Computed values

Task: estimate the GGA-PBE result for rhombohedral gallium aluminum phosphide GaAlP2 (space group R3m).
Answer: volume of the conventional unit cell (hexagonal axes, 12 atoms) 254.6 Å³ and volume per atom 21.21 Å³

Q: What does BEEF-vdW give for GdScWO6 (space group P321)?
A: The conventional cell volume (27 atoms) is 357.5 Å³.

Q: What does mBEEF give for BaMgSn2Te4 (space group P2/m)?
A: The volume of the conventional unit cell (Z = 1) is 271.8 Å³.

Q: What does GGA-PBEsol give for MgPtGa (space group F-43m)?
A: The volume of the conventional unit cell is 220.7 Å³ and the number of formula units Z is 4.

Task: estimate the optB88-vdW result for cubic NbIrCuAl intermetallic (space group F-43m).
Answer: unit cell volume 239.7 Å³ and number of atoms in the cell 16

Task: estimate the r²SCAN result for Ba16InGa7Nb8O48 (space group Fm-3m).
Answer: unit cell volume 4243 Å³, number of atoms in the cell 320 and volume per atom 13.26 Å³

Q: What does r2SCAN+rVV10 give for Cs3NbTeS3 (space group R3m)?
A: The volume of the conventional unit cell (hexagonal axes, Z = 3) is 921.6 Å³.

Task: estimate the GGA-PBE result for tetragonal Al3 P1 Sb2 (space group I-4m2).
Answer: unit cell volume (Z = 2) 321.5 Å³

Task: estimate the GGA-PBEsol result for tetragonal samarium tin oxide SmSnO (space group P4/nmm).
Answer: unit cell volume 126.7 Å³ and number of formula units Z 2

Task: estimate the r²SCAN result for trigonal strontium lanthanum nickel arsenide SrLaNi2As2 (space group P-3m1).
Answer: cell volume 126.3 Å³ and number of atoms in the cell 6

Q: What does SevenNet-l3i5 (machine-learned potential) give for monoclinic lanthanum yttrium thallium selenide La2YTl3Se6 (space group C2/m)?
A: The cell volume V is 762.4 Å³ and the number of atoms in the cell is 24.

Q: What does PET-OMat-S (machine-learned potential) give for Ti2CuPb (space group P4/mmm)?
A: The unit cell volume is 69.50 Å³ and the number of formula units Z is 1.

Task: estimate the LAK result for monoclinic TaPt3 intermetallic (space group P2_1/m).
Answer: unit-cell volume 257.9 Å³, number of atoms in the cell 16 and volume per atom 16.12 Å³

Task: estimate the MACE-MPA-0 (machine-learned potential) result for orthorhombic niobium zirconium molybdenum silicide NbZrMo2Si8 (space group Amm2) (remark: doubtful: it relaxed to a cell whose proportions differ from the given one's by over 8%).
Answer: volume of the unit cell (Z = 2) 358.8 Å³ and volume per atom 14.95 Å³

Task: estimate the GGA-PBEsol result for trigonal Co6Ir intermetallic (space group P-3m1).
Answer: unit-cell volume 155.8 Å³ and number of formula units Z 2

Q: What does GGA-PBEsol give for trigonal Cd5 Hg3 S7 Se1 (space group P3m1)?
A: The unit cell volume is 407.8 Å³, the number of formula units Z is 1 and the volume per atom is 25.49 Å³.